{"compound": "V6Cr5Fe", "space_group": "Immm", "method": "DFT-r2SCAN", "net magnetic moment μ [μB/atom]": 0.22}
{"compound": "C5H4N2O3Se2", "space_group": "P-1", "system": "constrained to the C5H4N2O3S2 lattice", "method": "rVV10", "remark": "doubtful", "direction-averaged hole mass mh (harmonic mean) [mₑ]": 2.199}
{"compound": "Sn2Sr3O7", "space_group": "I4/mmm", "system": "hole transport", "method": "HSE06 with spin–orbit coupling", "S at carrier concentration 1e+18 cm⁻³ and T = 600 K [uV/K]": 735, "S at carrier concentration 1e+19 cm⁻³ and T = 600 K [uV/K]": 537, "S at carrier concentration 1e+20 cm⁻³ and T = 600 K [uV/K]": 342, "S at carrier concentration 1e+21 cm⁻³ and T = 600 K [uV/K]": 172}
{"compound": "Al2MoF9", "space_group": "P-3m1", "method": "r²SCAN+U", "remark": "without LO-TO splitting", "highest phonon wavenumber at q = 0 (without LO–TO splitting) [1/cm]": 751}
{"compound": "AmAlO3", "space_group": "I4/mcm", "method": "DFT-r2SCAN", "volume [Å^3/atom]": 10.6}
{"compound": "Ba3SiI2", "space_group": "Fddd", "system": "(010) surface, 6.9 Å film", "method": "r²SCAN+rVV10+SOC", "remark": "doubtful: it includes the strain energy of another functional's geometry", "surface energy [J m⁻²]": 0.37}
{"compound": "VAs", "space_group": "Cmcm", "method": "DFT-r2SCAN", "K0 [GPa]": 108}
{"compound": "Ta2CaO4", "space_group": "Pbcm", "method": "DFT-r2SCAN", "remark": "no self-trapped carrier was found", "self-trapping energy EST for electrons [eV]": 0.00}
{"compound": "VSnI4", "space_group": "C2/m", "method": "r²SCAN+U+rVV10", "CB effective mass mn* within the layers [mₑ]": 1.4, "electron density-of-states effective mass [mₑ]": 1.1, "Nc at room temperature [cm^-3]": 3e+19, "CB1–CB2 separation within the CBM spin channel [eV]": 0.15, "opposite-spin CB edge relative to the overall CB minimum [eV]": 0.13, "effective mass (holes) [mₑ]": 1.6}
{"compound": "Al2Zn2Sm", "space_group": "I4/mmm", "method": "DFT-r2SCAN", "L* value": 79, "a*": 2, "CIE b*": -2, "C* value in CIELAB color space": 3}
{"compound": "CuLaSeS", "space_group": "P21/c", "method": "DFT-r2SCAN", "frequency ω of the strongest infrared-active mode [1/cm]": 220, "maximum IR mode intensity [km/mol]": 309, "combined IR intensity of all vibrational modes [km/mol]": 1381, "largest ωLO among the polar modes [1/cm]": 302}
{"compound": "Cr3C", "space_group": "Pnma", "method": "DFT-r2SCAN", "logarithmic derivative of the magnetic moment with respect to volume": 9.95, "B [GPa]": 184}